PBE0@PBE gives CaBr2 (Pnnm) (using the CaCl2 cell parameters) a calculated band gap of 6.54 eV.
PBE gives Ni3Sn-type MoRh3 a calculated band gap of 0.00 eV.
PBEsol predicts that TiPd2Sn (Fm-3m) (using the TiNi2Sn cell parameters) has a calculated band gap of 0.00 eV.
HSE06+D3(BJ)-ATM predicts that HgCuAl2O4 (P-6m2) has a calculated band gap of 0.00 eV.
HSE06@PBE predicts that fluorite CdF2 (-3% strain along the [001] axis, no transverse cell relaxation) has a calculated band gap of 5.22 eV. In experiments on unstrained CdF2 (Fm-3m), the band gap is 8.0 eV (approximate value).
PBE gives Mg2TaN3 (Cc) a calculated band gap of 1.41 eV.
r²SCAN predicts that Zn2AlF7 (I4/mmm) has a calculated band gap of 5.90 eV.
r²SCAN gives Zr3TiPb2C2 (P3m1) a calculated band gap of 0.00 eV.
HSE06 predicts that α-MgSO4 has a calculated band gap of 7.47 eV.
HSE06 predicts that cubic CaZrO3 has a calculated band gap of 4.90 eV.
GW (G0W0@PBEsol) predicts that rock-salt ZnO has a calculated band gap of 2.13 eV. Experimentally, ZnO (P63mc) has a band gap of 3.2 eV (bulk).
HSE06 predicts that rhombohedral LaOF (R-3m) has a calculated band gap of 5.85 eV.